* Pt3 Si2 (Cmcm): r2SCAN meta-GGA E_f -0.67 eV atom⁻¹
* Co4 Ge3 Nb1 (I4/mmm): r2SCAN meta-GGA (remark: doubtful: it relaxed to a cell whose proportions differ from the given one's by over 8%) V/N 12.7 Å3/atom